DFT results

Ga2Ru3La5 (space group #199) by r2SCAN → ħω_ph at 50% of cumulative ρ(77 K) 8.8 meV
AmOCl (space group #129) by r2SCAN → bare Drude plasma energy 0.51 eV, lowest principal unscreened plasma frequency 0.16 eV, αs (opaque sample) 87 %, visible transmittance T_vis at a film thickness of 10 nm 96 %, average imaginary part of the interband relative permittivity (800–2500 nm) 2.1
Ga5NPAs3 (space group #8) by PET-OMat-S+D3(BJ) (machine-learned potential) → lowest optical phonon frequency at Γ (imaginary shown as negative) 66.09 1/cm
GdNaSe2 (space group #166), at 600 kelvin by r²SCAN+rVV10 → κph 1.8 W/m-K, isotope-pure lattice thermal conductivity (LTC) 1.8 W/m-K, phonon thermal conductivity κph in grains of size 100 nm 1.6 W/m-K, lattice heat diffusivity 1.1 mm²/s, CV/V 1.60 MJ/(m³ K), anharmonic phonon linewidth as a percentage of phonon frequency (weighted by heat capacity) 4.8
Rb2Hg2Bi (space group Immm) by r²SCAN+rVV10 → unsigned quadrupole coupling constant (QCC) of Bi 510 MHz, highest NQR transition frequency for Bi 83.4 MHz
PbHgCa (0001) surface (space group #194), terminated by a half layer of Ca, with HgPb beneath by r2SCAN → vacuum work function 2.94 eV
SbI2Br3Cl6 (space group #12) by r²SCAN+rVV10 → E_above_hull 20 meV per atom, crystal binding energy relative to isolated atoms 2.00 eV/atom, mass per unit volume 3.54 g/cm3, formation energy per atom including spin-orbit coupling -0.495 eV/atom
K2Se5 (space group #12), gap: HSE06, wavelength: 589, thickness: 100 by r²SCAN with independent particles and HSE06's gap, at long wavelengths → static refractive index in the independent-particle approximation 3.08, independent-particle birefringence Δn in the long-wavelength limit 0.453
La2O6S (space group #15), point defect H_i by r²SCAN with HSE06 band edges → ε(+1/−1) − Ev 4.32 eV, Ec − ε(+1/−1) 2.48 eV
FeSr2O3Br (space group #129) by r²SCAN+U+rVV10 shifted to the HSE06 gap → static refractive index n(0) 1.97, electronic contribution to the dielectric constant 3.87, 589 nm refractive index 2.02, long-wavelength birefringence 0.027, birefringence Δn at 589 nm 0.038, Abbe's number 24
NdLiGe (space group #189) by HSE06 → intrinsic a-axis conductivity per unit relaxation time (σa/τ) at T = 300 K 1.8 ×10¹⁸ per Ω m s, intrinsic a-axis conductivity per unit relaxation time (σa/τ) at T = 600 K 3.6 ×10¹⁸ per Ω m s, intrinsic a-axis conductivity per unit relaxation time (σa/τ) at T = 900 K 5.5 ×10¹⁸ per Ω m s, σc/τ (undoped, 300 K) 11 ×10¹⁸ per Ω m s, σc/τ (undoped, 600 K) 23 ×10¹⁸ per Ω m s, σc/τ (undoped, 900 K) 35 ×10¹⁸ per Ω m s
CeS (space group #225) by r2SCAN (remark: metallic, and in good metals electrons carry most of the heat) → B/G 1.68, speed of longitudinal sound waves 4.81 km s⁻¹, shear-wave speed cs 2.77 km s⁻¹, mean sound velocity vm 3.08 km s⁻¹, Debye characteristic temperature 316 K, theoretical minimum κL 0.68 W/m-K
YInTe2 (space group #123) by PBEsol → formation enthalpy -0.83 eV/atom
In3Ga2Te5 (space group C2/m), neutral Te-on-In antisite (site 2 of 2), 30-atom cell by r2SCAN → mean outward displacement of first-shell atoms from the defect site 0.096 Å, largest displacement of a host atom 0.148 Å
Sc2BaSi3O10 (space group #11), at 600 kelvin by r2SCAN → 50% quantile of the κL-weighted phonon frequency distribution for a 100 nm grain size 74 1/cm, 90% quantile of the κL-weighted phonon frequency distribution for a 100 nm grain size 414 1/cm
Sc2C (space group #164), at 600 kelvin by r2SCAN → median MFP of heat-carrying phonons 26 nm, median vg (heat carriers) 4.3 km s⁻¹, median lifetime of heat-carrying phonons 5.7 ps